Simulation summary

Calculations on Zn₅Ga₅SbAs₄S₅ (Pmm2, #25) with TASK yield a calculated E_g,dir^TASK − E_g,fund^TASK of 0.00 eV.